DFT results

LuB2C2 (space group P4/mbm) / GGA-PBEsol / unit cell volume (Z = 2): 95.08 Å³
Hg4O2BrF (space group #5) / r2SCAN+rVV10 / unit cell volume (Z = 4): 633.0 Å³ / volume per atom: 19.78 Å³
half-Heusler MnCoTe / LDA / unit cell volume (12 atoms): 190.1 Å³ / volume per atom: 15.85 Å³
Co2Pt3Ni3 (space group #8) / HSE / unit cell volume (16 atoms): 212.9 Å³
RbTaO3 (space group #221) / r²SCAN / unit cell volume: 65.58 Å³ / number of formula units Z: 1
BeHg7SSe7 (space group #156) / r²SCAN / unit cell volume (Z = 1): 440.9 Å³
Ag2B (space group P63/mmc) / AM05 / unit cell volume (Z = 2): 82.71 Å³
ZrMoN (space group #129) / PET-OMat-S (machine-learned potential) / unit cell volume (6 atoms): 81.35 Å³